First-principles data

Formula; Space group; Theory; Remark; Result
Ba2TiSiO6; Cm; r2SCAN+rVV10; -; "conventional cell volume 333.8 Å³; number of atoms in the cell 20"
SrHfO3; Cmcm; r2SCAN meta-GGA; -; "conventional cell volume 543.6 Å³; number of formula units Z 8"
NaIn; #221; PET-OMAD-S (machine-learned potential); -; conventional cell volume (Z = 1) 50.96 Å³
V3AlC2; P63/mmc; PET-MAD-S 1.6 (machine-learned potential); -; "conventional cell volume (12 atoms) 130.5 Å³; volume per atom 10.88 Å³"
InGe2; #139; HSE06 hybrid DFT; doubtful: it relaxed to a cell whose proportions differ from the given one's by over 8%; "conventional cell volume 128.1 Å³; number of formula units Z 2; volume per atom 21.34 Å³"
AgRhS2; #164; r2SCAN+D3(BJ)-ATM; -; conventional cell volume (4 atoms) 67.97 Å³
K2NiF4-type rubidium tetrafluorozincate; #139; r2SCAN meta-GGA; -; conventional cell volume (14 atoms) 233.8 Å³
Rb3YF6; #146; r2SCAN meta-GGA; -; "conventional cell volume (hexagonal axes) 638.4 Å³; number of formula units Z 3"
CuAgBrCl3; #1; rev-vdW-DF2; -; conventional cell volume (Z = 2) 283.4 Å³
W(PO4)2; #164; r2SCAN+rVV10; -; conventional cell volume (11 atoms) 129.2 Å³
Cs2Li3MnO4; #72; PBE+U; -; "conventional cell volume 626.8 Å³; number of formula units Z 4"
MgRh2NiC; P4/mmm; vdW-DF-cx; -; conventional cell volume (5 atoms) 61.96 Å³
Rb2PtF4Cl2; I4/mmm; PET-MAD-S 1.6 (machine-learned potential); -; "conventional cell volume 367.4 Å³; number of formula units Z 2"
ZrHf3C4; #47; DFT (PBEsol); -; "conventional cell volume 98.78 Å³; number of formula units Z 1"
HfWO5; #14; r2SCAN+rVV10; -; "conventional cell volume 336.3 Å³; number of atoms in the cell 28; volume per atom 12.01 Å³"
Na3BiSe3; #198; DFT (PBE); -; "conventional cell volume 738.8 Å³; number of atoms in the cell 28; volume per atom 26.39 Å³"
Al5P2As3; #160; DFT (PBE); -; "conventional cell volume (hexagonal axes) 672.8 Å³; number of formula units Z 3"
hcp aluminum; -; DFT-LDA; -; "conventional cell volume 32.11 Å³; number of atoms in the cell 2"
WOs2Al; #225; DFT (PBEsol); -; "conventional cell volume 228.5 Å³; number of atoms in the cell 16; volume per atom 14.28 Å³"
spinel Cu2GeO4; I41/amd; r2SCAN meta-GGA; -; conventional cell volume (28 atoms) 302.7 Å³
SrCaY4S8; #160; r2SCAN+rVV10; -; "conventional cell volume (hexagonal axes) 1148 Å³; number of atoms in the cell 42"
magnesium iodide; #166; r2SCAN+rVV10; -; "conventional cell volume (hexagonal axes, 18 atoms) 617.9 Å³; volume per atom 34.33 Å³"
Zr3Co3Tl; Cmcm; DFT (PBEsol); -; "conventional cell volume 463.7 Å³; number of atoms in the cell 28"
LaNi3O6; C2/m; r2SCAN+U; -; "conventional cell volume 244.0 Å³; number of atoms in the cell 20"